Task: estimate the GFN1-xTB (tight binding) result for trigonal W3MoSSe7 [P3m1, no. 156].
Answer: unit cell volume 224.7 Å³, number of atoms in the cell 12 and volume per atom 18.73 Å³

Q: What does SevenNet-l3i5 (machine-learned potential) give for chalcopyrite AgGaS2?
A: The unit cell volume (Z = 4) is 355.1 Å³ and the volume per atom is 22.19 Å³.